Calculated properties

Within DFT (r2SCAN), NiAsTe (Pmn21) (at the lattice parameters of NiAsSe) is found to have a lowest optical phonon at the zone centre (negative if imaginary) of 96.21 cm⁻¹.

Within MACE-MPA-0 (machine-learned potential), Hf2Pd (I4/mmm) is found to have a lowest optical phonon at the zone centre (negative if imaginary) of 92.77 cm⁻¹.

ScTi2Al4 (I4/mmm) was studied in hybrid DFT (HSE06), where its lowest optical phonon at the zone centre (negative if imaginary) equals 120.5 cm⁻¹.

Within DFT-PBEsol, Li2Lu2STe3 (C2) is found to have a lowest optical phonon at the zone centre (negative if imaginary) of 39.64 cm⁻¹, a mean electronic relative permittivity of 5.321 and a long-wavelength refractive index (mean over directions) of 2.307.

Within DFT (r2SCAN), Ga3BN3As (P3m1) is found to have a lowest optical phonon at the zone centre (negative if imaginary) of 91.93 cm⁻¹.

La3O4Br (P4/mmm) was studied in DFT (r2SCAN), where its lowest optical phonon at the zone centre (negative if imaginary) equals 30.28 cm⁻¹, its mean electronic relative permittivity equals 4.076, its long-wavelength refractive index (mean over directions) equals 2.019 and its birefringence (extraordinary less ordinary index) equals -0.156.

Within DFT-PBEsol, La4Ti3O12 (R-3) (biaxial ε_∥ = +0.75%, (0001) plane) is found to have a lowest optical phonon at the zone centre (negative if imaginary) of 85.16 cm⁻¹, a mean electronic relative permittivity of 6.098, a long-wavelength refractive index (mean over directions) of 2.469 and a birefringence (extraordinary less ordinary index) of -0.172.

TaNbCo4Al6 (I4/mmm) (biaxial ε_∥ = +1%, (100) plane) was studied in DFT (r2SCAN), where its lowest optical phonon at the zone centre (negative if imaginary) equals 114.7 cm⁻¹.

K3Na6As2P (Immm) ((010)-plane biaxial strain: +3%, cell clamped out of plane) was studied in DFT (r2SCAN), where its lowest optical phonon at the zone centre (negative if imaginary) equals 38.37 cm⁻¹.

Within hybrid DFT (HSE06), V2Al (Cmcm) (biaxial ε_∥ = +3%, (010) plane) is found to have a lowest optical phonon at the zone centre (negative if imaginary) of -131.0 cm⁻¹.

LaAuZnSb2 (P3m1) was studied in PET-MAD-S 1.6 (machine-learned potential), where its lowest optical phonon at the zone centre (negative if imaginary) equals 51.56 cm⁻¹.

Within hybrid DFT (HSE06), InGaAl2Sb4 (Cm) is found to have a lowest optical phonon at the zone centre (negative if imaginary) of 42.81 cm⁻¹.

Sr4GeTeI2 (P2/m) (+3% uniaxial strain along [100]) was studied in DFT (r2SCAN), where its lowest optical phonon at the zone centre (negative if imaginary) equals 22.75 cm⁻¹.

Ti3PdAg2 (P4/mmm) was studied in PET-OMat-S (machine-learned potential), where its lowest optical phonon at the zone centre (negative if imaginary) equals 68.27 cm⁻¹.

Mg2CdZn2O5 (I-4m2) was studied in HISS, where its lowest optical phonon at the zone centre (negative if imaginary) equals 74.89 cm⁻¹.

Within DFT-PBEsol, Pt3Cd2Cu (P-3m1) is found to have a lowest optical phonon at the zone centre (negative if imaginary) of 37.01 cm⁻¹, a resistivity from phonons at 300 K (in the basal plane) of 6.553 μΩ cm, a resistivity from phonons at 300 K (along c) of 6.910 μΩ cm, an electron-phonon coupling constant λ of 0.243 and an electrons' mean free path at 300 K of 14.33 nm.